{"formula": "Mn4Nb2O9", "sg": "P-3c1", "xc": "B3LYP", "enthalpy of formation [eV per atom]": -2.53}